Simulation summary

| Crystal | Space group | Functional | Result |
|---|---|---|---|
| ZnMoTeO₆ | P2₁2₁2 | r2SCAN+D4 | unit cell volume 237.6 Å³; number of formula units Z 2 |
| In₃As₂P | Cmc2₁ | GFN1-xTB (tight binding) | unit cell volume 660.0 Å³; number of formula units Z 4 |
| Pt₅Au | P4/mmm | TM | unit cell volume (Z = 1) 92.29 Å³; volume per atom 15.38 Å³ |
| LiFePt₂ | P4/mmm | r²SCAN | unit cell volume 53.96 Å³; number of formula units Z 1 |
| Cu₃TaTe₂Se₂ | Cmm2 | HSEsol | unit cell volume 387.0 Å³; number of atoms in the cell 16; volume per atom 24.19 Å³ |
| Sr2RuNbO6 | P4/mcc | PBEsol | unit cell volume 248.0 Å³; number of atoms in the cell 20 |
| TaNbOs | I4mm | r²SCAN | unit cell volume (Z = 2) 99.78 Å³; volume per atom 16.63 Å³ |
| Sc₈C₃P₂ | C2/m | r²SCAN | unit cell volume (26 atoms) 483.9 Å³; volume per atom 18.61 Å³ |